First-principles data

the RPA on formation and cohesion (on r²SCAN's orbitals) gives orthorhombic NaSrVO<sub>4</sub> in Cmcm a formation energy from exact exchange plus RPA correlation (EXX+RPA) of -2.73 eV per atom.